DFT results

Q: What does DFT-PBE give for LuIr2Ge2 (space group P4/nmm)?
A: The unit cell volume is 178.1 Å³, the number of formula units Z is 2 and the volume per atom is 17.81 Å³.

Q: What does PET-OMat-S (machine-learned potential) give for In2GaAlN4 (space group Ama2)?
A: The conventional cell volume is 431.6 Å³ and the number of formula units Z is 4.

Task: estimate the PET-OMat-S (machine-learned potential) result for WTa7 (space group P2/m).
Answer: unit cell volume (8 atoms) 143.6 Å³

Task: estimate the DFT-PBE result for BaTaO3 (space group Pm-3m).
Answer: unit cell volume 69.83 Å³ and number of atoms in the cell 5

Task: estimate the DFT-r2SCAN result for GaHfN (space group Pm).
Answer: volume of the conventional unit cell 1007 Å³ and number of atoms in the cell 72

Task: estimate the MACE-MPA-0 (machine-learned potential) result for Sc4NiPt2Pd (space group R-3m).
Answer: conventional cell volume (hexagonal axes, 24 atoms) 419.0 Å³ and volume per atom 17.46 Å³

Q: What does DFT-PBEsol give for CsNa2AsO4 (space group I-42m)?
A: The unit cell volume (16 atoms) is 268.0 Å³.

Task: estimate the rigid-ion Morse (force field) result for Ba3Ti2O7 (space group Fmm2) (remark: doubtful).
Answer: volume of the conventional unit cell 685.6 Å³, number of atoms in the cell 48 and volume per atom 14.28 Å³